Computed values

When orthorhombic Y2PBrCl2 (#47) is calculated with GGA-PBEsol, the cell volume V (6 atoms) is 161.4 Å³ and the volume per atom is 26.90 Å³.

We ran GGA-PBEsol on tetragonal barium rhodium antimonide (BaRh2Sb2) (#139) and found that its unit cell volume (Z = 2) is 239.9 Å³.

We ran PET-OMat-S (machine-learned potential) on monoclinic Hf2ZrVMn2Si4 (#8) and found that its volume of the unit cell (Z = 2) is 307.3 Å³.

We ran r²SCAN on tetragonal silver copper fluoride (Ag4CuF6) (#128) and found that its volume of the unit cell (22 atoms) is 300.7 Å³.

When tetragonal La-Cu-Zn compound LaCu2Zn2 (#139) is calculated with BEEF-vdW, the volume of the conventional unit cell (10 atoms) is 191.2 Å³.

When tetragonal In2PSb (#123) is calculated with GGA-PBEsol, the conventional cell volume is 96.59 Å³ and the number of formula units Z is 1.

When tetragonal lanthanum platinum copper phosphide (La2Pt3CuP4) (#115) is calculated with r²SCAN, the cell volume (10 atoms) is 177.9 Å³.

We ran r²SCAN on hexagonal LaIr3SiB (#187) and found that its unit cell volume (6 atoms) is 92.94 Å³.

When tetragonal Sr-Y-In compound Sr4YIn5 (#123) is calculated with r²SCAN, the cell volume V (10 atoms) is 318.4 Å³.

We ran PBE0 on CsCl-type TlI (#221) and found that its unit cell volume (2 atoms) is 77.14 Å³.

We ran PET-OMat-S (machine-learned potential) on orthorhombic Zr-Rh compound ZrRh (#62) and found that its conventional cell volume is 146.7 Å³, its number of atoms in the cell is 8 and its volume per atom is 18.34 Å³.

When tetragonal thallium cadmium titanium telluride (Tl2CdTiTe4) (#121) is calculated with r2SCAN+rVV10, the volume of the unit cell is 513.9 Å³, the number of formula units Z is 2 and the volume per atom is 32.12 Å³.